DFT results

Formula, Symmetry, Method, Result
PtPd₂Cu, "P4/mmm, #123", PBEsol+DMFT, γ 9.292 mJ/(mol K²)
V₂Os₂Al, "I4/mmm, #139", r2SCAN, energy above the convex hull 0.0 meV atom⁻¹; energy of cohesion 6.41 eV atom⁻¹; electronic DOS g(EF) 0.27 per eV per atom; bare Sommerfeld coefficient 3.20 mJ/(mol K²); theoretical density 12.6 g cm⁻³; ΔHf (incl. SOC) -0.556 eV atom⁻¹
Co5RhO8, R-3m, r2SCAN+U, constant-volume heat capacity at 50 K 18 J/(mol K); constant-volume heat capacity at 100 K 70 J/(mol K); constant-volume heat capacity at 200 K 176 J/(mol K); constant-volume heat capacity at 298 K 245 J/(mol K); constant-volume heat capacity at 600 K 316 J/(mol K); constant-volume heat capacity at 1000 K 337 J/(mol K)
MgZr4N5, I4/m, r2SCAN, vibrational entropy at 50 K 5 J/(mol K); vibrational entropy at 100 K 32 J/(mol K); vibrational entropy at 200 K 106 J/(mol K); vibrational entropy at 298 K 175 J/(mol K); vibrational entropy at 600 K 327 J/(mol K); vibrational entropy at 1000 K 449 J/(mol K)